First-principles data

CdCuAgSiTe$_{4}$ in I-4, No. 82, (001) in-plane biaxial strain of -0.8% / HSE06 / ε$_{⊥}$ (normal to the (001) plane) 0.905 %